Crystal  Space group  System  Theory  Remark  Result
CaSbAsO6  P-31c  conduction-band electrons  r2SCAN+SOC  -  Seebeck coefficient at 900 K (doping 1e+18 per cm³) -536 μV/K; Seebeck coefficient at 900 K (doping 1e+19 per cm³) -339 μV/K; Seebeck coefficient at 900 K (doping 1e+20 per cm³) -159 μV/K
TiVGe2Si2  F222  -  DFT-PBEsol  -  longitudinal speed of sound in a polycrystal 7.170 km/s; transverse speed of sound in a polycrystal 4.404 km/s; elastic Debye temperature 601.1 K
TiNb2P  Cmcm  -  DFT (r2SCAN)  -  plasma frequency 3.57 eV; rms Fermi velocity 3.98 ×10⁵ m/s; resistivity times mean free path 16.5 ×10⁻¹⁶ Ω m²; lowest plasma frequency 3.50 eV; highest plasma frequency 3.71 eV; resistivity times mean free path along best axis 15.9 ×10⁻¹⁶ Ω m²
Cu2SbF8  C2/m  -  r2SCAN+U  -  spin polarisation of current -100 %
Pd3Au3InAl2  P-62m  -  DFT (r2SCAN)  -  volume 16.4 Å³/atom
Tl2LaPuSe4  P2/m  -  r2SCAN+rVV10  -  electron density of states mass 20 m_e; effective density of conduction states at 300 K 2.3e+21 per cm³; distance to the next conduction band of its spin 0.00 eV; hole mass 24 m_e; hole density of states mass 11 m_e; effective density of valence states at 300 K 9e+20 per cm³
non-crystalline Al2O3-doped SiO2 (6.4 mol% Al2O3)  -  -  r2SCAN with HSE06's shift  a learned potential made the glass  calculated Tauc gap 7.388 eV; refractive index at 633 nm 1.479
MgAs4  P4_12_12  -  HSE06+SOC  -  undoped Seebeck coefficient (a, 900 K) -157 μV/K
Pr3TaO7  Cmcm  -  DFT (r2SCAN)  -  bulk modulus 137 GPa
Ba2SrAl2As4  C2/m  -  r2SCAN+rVV10  -  rms displacement at 298 K (Al, a) 0.095 Å; rms displacement at 298 K (Al, b) 0.095 Å; rms displacement at 298 K (Al, c) 0.103 Å; rms displacement at 298 K (As, a) 0.096 Å; rms displacement at 298 K (As, b) 0.094 Å; rms displacement at 298 K (As, c) 0.098 Å
SrCaNI  R-3m  -  DFT-PBEsol  without LO-TO splitting  top optical phonon 437 cm-1
La2MnInSe5  Cmc21  -  r2SCAN+rVV10  -  log moment slope with log volume 0.41; hydrostatic bulk modulus 56.4 GPa